DFT results

PET-OMAD-S (machine-learned potential) gives LaScIn (P4/nmm) a unit cell volume (6 atoms) of 171.9 Å³.
GFN1-xTB (tight binding) gives spinel CdGa$_{2}$O$_{4}$ a conventional cell volume of 688.0 Å³ and a number of atoms in the cell of 56.
optB88-vdW predicts that SnGeSeTe (#11) has a conventional cell volume of 232.6 Å³ and a number of formula units Z of 2.
PBEsol gives Hf$_{2}$RuAl$_{3}$ (#166) a unit cell volume (hexagonal axes, Z = 3) of 296.0 Å³.
r²SCAN+U predicts that Co$_{4}$B$_{6}$O$_{13}$ (#217) has a unit cell volume of 420.0 Å³ and a number of atoms in the cell of 46.
SCAN gives ordered BeTe$_{0.5}$Se$_{0.5}$ (#115) a cell volume V of 78.93 Å³, a number of atoms in the cell of 4 and a volume per atom of 19.73 Å³.
HSE06 predicts that GeSi$_{7}$ (#215) has a unit cell volume of 163.5 Å³, a number of formula units Z of 1 and a volume per atom of 20.44 Å³.
r2SCAN gives CaCu$_{4}$In$_{2}$Sn (#166) a unit cell volume (hexagonal axes) of 467.5 Å³ and a number of atoms in the cell of 24.
HSE06 gives Ta$_{2}$CuCS$_{2}$ (#156) a conventional cell volume (6 atoms) of 87.56 Å³.
PET-MAD-S 1.6 (machine-learned potential) predicts that B2 IrAl (#221) has a conventional cell volume of 26.94 Å³ and a number of formula units Z of 1.
PBEsol predicts that Pd$_{4}$CuSn (#12) has a unit cell volume of 178.6 Å³ and a number of formula units Z of 2.
MACE-MPA-0 (machine-learned potential) gives Ta$_{2}$VN$_{3}$ (#174) a conventional cell volume of 62.91 Å³, a number of formula units Z of 1 and a volume per atom of 10.48 Å³.
r²SCAN+SOC predicts that TaNbGe (#69) has a unit-cell volume of 405.1 Å³, a number of formula units Z of 8 and a volume per atom of 16.88 Å³.
r²SCAN-L predicts that FeB-type HfSi (Pnma) has a cell volume of 135.2 Å³, a number of atoms in the cell of 8 and a volume per atom of 16.90 Å³.
r²SCAN+rVV10 predicts that Nb$_{2}$Sn$_{2}$C (#166) has a conventional cell volume (hexagonal axes) of 260.9 Å³, a number of atoms in the cell of 15 and a volume per atom of 17.39 Å³.
r2SCAN gives Eu$_{2}$GdSbO$_{6}$ (#87) a unit cell volume (20 atoms) of 285.8 Å³.